Simulation summary

crystal, symmetry, theory, result
MgRuAl, Pmmm, r²SCAN, unit-cell volume 54.74 Å³; number of atoms in the cell 3
cubic PtZnZr₆, "Pm3̄, cubic", SevenNet-0 (machine-learned potential), cell volume (8 atoms) 164.1 Å³
zinc telluride (ZnTe), -, bond-order (force field), volume of the unit cell 219.1 Å³; number of atoms in the cell 8; volume per atom 27.39 Å³
Hf6CSb, R-3, MACE-MPA-0 (machine-learned potential), cell volume (hexagonal axes) 475.9 Å³; number of formula units Z 3
orthorhombic Ag₃HfInO₅, "Cmc2₁, orthorhombic", r²SCAN, unit-cell volume (Z = 8) 1198 Å³
orthorhombic O₅RuW, "Pmma, orthorhombic", PET-OMat-S (machine-learned potential), volume of the unit cell (Z = 2) 165.5 Å³
orthorhombic BiMg₂N, "Cmcm, orthorhombic", r²SCAN, volume of the conventional unit cell (16 atoms) 302.9 Å³
orthorhombic F₇InLuY, "Amm2, orthorhombic", r²SCAN, unit cell volume 335.0 Å³; number of formula units Z 2